C15H10O6Zn [P2/c] by r²SCAN+rVV10 shifted to the HSE06 gap -> refractive index at 589 nm (along c) 1.61, refractive index at 589 nm (along b) 1.97, refractive index at 589 nm (perpendicular to the bc plane) 2.11
Ag2GeO2F2 [C2/m] by r²SCAN shifted to the HSE06 gap -> refractive index at 589 nm (nearly perpendicular to the bc plane) 2.01, refractive index at 589 nm (along b) 2.03, refractive index at 589 nm (at 8° from c) 2.06
Pb2ZnO2I2 [C2/m] by r²SCAN shifted to the HSE06 gap + SOC -> refractive index at 589 nm (nearly perpendicular to the ab plane) 2.54, refractive index at 589 nm (along b) 2.68, refractive index at 589 nm (at 5° from a) 2.94
CsSbPoO6 [Imma] by r²SCAN shifted to the HSE06 gap -> refractive index at 589 nm (along a) 2.51, refractive index at 589 nm (along b) 2.37, refractive index at 589 nm (along c) 2.45